Calculated properties

The (010) surface of Pb3Zn2S5 (space group C2/m) (6.1 Å film) was studied in rev-vdW-DF2, where its surface electron affinity equals 4.3 eV.

The (10-1) face of Sr3MoO6 (space group P21/c) (O termination above O, O and Sr, from the bulk band edges) was studied in HSE06, where its surface electron affinity equals 2.9 eV.

The (001) face of GdY15O24 (space group C2) (YO2 termination above O, 2 Y, O, YO2, YO3 and GdY, from the bulk band edges) was studied in r2SCAN, where its surface electron affinity equals 0.7 eV.

Within LDA, the (001) face of CaMgGe (space group P4/nmm) (slab thickness = 14.6 Å) is found to have a surface electron affinity of 2.3 eV.

The (010) face of In2PAs (space group Cm) (slab thickness = 10.6 Å) was studied in HSE12, where its surface electron affinity equals 3.8 eV.

The (21-34) face of BaSrTeSe (space group R3m) (BaSrTeSe termination above BaSrTeSe, from the bulk band edges) was studied in HSE06, where its surface electron affinity equals 2.3 eV.

The (0001) surface of BiSiTe3 (space group P-31m) (ending in 3 Te over Si, from the bulk band edges) was studied in r2SCAN+rVV10, where its surface electron affinity equals 4.1 eV.

Within r2SCAN, the (110) surface of M-Nb2O5 (space group I4/mmm) (ending in 4 O over 3 O, from the bulk band edges) is found to have a surface electron affinity of 4.5 eV. In the lab, Nb2O5 (phase not stated) shows a surface electron affinity of 4.25 eV (from conduction band minimum versus vacuum).

Within HSE06, the (110) face of AgCuIn2S4 (space group I-4) (CuInS2 termination above S, from the bulk band edges) is found to have a surface electron affinity of 4.8 eV.

The (10-1) surface of Sr2TmTaO6 (space group P21/c) (ending in O over O and O, from the bulk band edges) was studied in HSE06 (remark: 4f levels left out), where its surface electron affinity equals 1.5 eV.

The (100) face of orthorhombic lanthanum rhodate (2 O termination above La, from the bulk band edges) was studied in HSE06, where its surface electron affinity equals 3.1 eV.

Within HSE06, the (100) surface of Sr4CaS5 (space group I4/mmm) (4.2 Å film) is found to have a surface electron affinity of 1.7 eV.

Within HSE06, the (010) face of Ca2Ga2O5 (space group Ima2) (half a layer of O termination above O, from the bulk band edges) is found to have a surface electron affinity of 3.4 eV.

The (100) face of RbMgAgTe2 (space group I-4m2) (slab thickness = 6.7 Å) was studied in HSE06, where its surface electron affinity equals 2.8 eV.

Within r2SCAN, the (010) face of Ce4NS3Cl3 (space group Cmc21) (S termination above 2 Cl, from the bulk band edges) is found to have a surface electron affinity of 3.7 eV.

The (011) face of KTb2CuS4 (space group Cmcm) (Cu termination above S and S, from the bulk band edges) was studied in HSE06 (remark: 4f levels left out), where its surface electron affinity equals 3.7 eV.

Within HSE06, the (010) face of AgGaTeSe (space group Cc) (AgTe termination above GaSe, from the bulk band edges) is found to have a surface electron affinity of 4.3 eV.

The (10-10) face of Sr4Zn3F14 (space group P-62m) (F termination above Sr2ZnF4, from the bulk band edges) was studied in r2SCAN, where its surface electron affinity equals 1.9 eV.

Within HSE06, the (001) surface of ScCrO3 (space group Pnma) (ending in O over 2 O and Sc, from the bulk band edges) is found to have a surface electron affinity of 1.7 eV.

Within r2SCAN+D3(BJ), a sheet of ZrP2O6F2 (space group P-3m1) (1-layer) is found to have a surface electron affinity of 3.5 eV.

Within r2SCAN+rVV10, the (101) surface of Tl6SCl4 (space group P4/mnc) (ending in Cl over Tl, from the bulk band edges) is found to have a surface electron affinity of 3.2 eV.

The (110) surface of KNaGeO3 (space group Pna21) (ending in Na over KO, from the bulk band edges) was studied in r2SCAN, where its surface electron affinity equals 0.9 eV.

The (40-1) face of Li2Nb4O11 (space group C2/m) (O termination above Li (out of LiO), half a layer of Nb, 2 O, O (out of LiO) and Nb, from the bulk band edges) was studied in r2SCAN+rVV10, where its surface electron affinity equals 4.4 eV.

The (001) face of BaMnP2O7 (space group P21/c) (O termination above Ba, from the bulk band edges) was studied in r2SCAN+U, where its surface electron affinity equals 1.2 eV.

The (10-11) face of lithium arsenide (space group P63/mmc) (Li termination above 2 Li, from the bulk band edges) was studied in r2SCAN, where its surface electron affinity equals 2.0 eV.

The (01-12) face of MgIrF6 (space group R-3) (half a layer of F termination above 2 F and MgIr, from the bulk band edges) was studied in HSE06, where its surface electron affinity equals 7.3 eV.

Within r2SCAN, the (10-11) face of CaMg2As2 (space group P-3m1) (Mg termination above As, from the bulk band edges) is found to have a surface electron affinity of 2.2 eV.

The (010) face of silver ditungstate (space group P-1) (half a layer of O termination above O, from the bulk band edges) was studied in r2SCAN, where its surface electron affinity equals 5.7 eV.

The (100) surface of InVF4 (space group C2/c) (ending in half a plane of In over F, from the bulk band edges) was studied in r2SCAN+U, where its surface electron affinity equals 3.8 eV.

Within LDA, the (100) face of GaAl2As3 (space group Pmn21) (slab thickness = 6.0 Å) is found to have a surface electron affinity of 5.0 eV.

Within HSE06, the (001) face of MgNiO2 (space group P4/mmm) (NiO termination above MgO, from the bulk band edges) is found to have a surface electron affinity of 1.4 eV.

The (11-20) face of SrPdTeO6 (space group P312) (2 O termination above O, from the bulk band edges) was studied in HSE06, where its surface electron affinity equals 4.9 eV.